{"formula": "boron arsenide", "sg": "F-43m, #216", "case": "boron-vacancy-assisted migration of boron-site magnesium, zinc-blende, q = -4", "xc": "r2SCAN", "remark": "The guest and the vacancy have formal charges of one sign, so they may repel, and be kept together only by the definition; The r2SCAN search in 216 sites also met a path whose top is at only about 3.3 eV; The program warned of excitonic_instability at the lowest form or on the highest hop, so an electronic state may not be the lowest; At the highest saddle the closed shell isn't the lowest electronic state; In r2SCAN a state with 2 unpaired electrons is lower at the lowest form or the saddle, and no path was calculated in it", "migration barrier (in all three dimensions) [eV]": 3.70}
{"formula": "ZrPt6Ag", "sg": "P4/mmm", "xc": "r2SCAN", "energy of formation [eV/atom]": -0.59}
{"formula": "LiCrS2", "sg": "P-3m1, #164", "case": "absolute temperature 300 K", "xc": "r2SCAN", "frequency below which heat is carried in 100 nm grains (50%) [cm-1]": 141, "frequency below which heat is carried in 100 nm grains (90%) [cm-1]": 249}
{"formula": "Cs4HCl2Br", "sg": "P2/m, #10", "xc": "PET-OMAD-S+D3(BJ) (machine-learned potential)", "remark": "without LO-TO splitting", "top optical phonon [cm-1]": 477}